Calculated properties

We ran HSE on CaZr2Ru2 (I4/mmm) and found that its lowest zone-center optical phonon frequency (negative if imaginary) is 70.37 cm-1.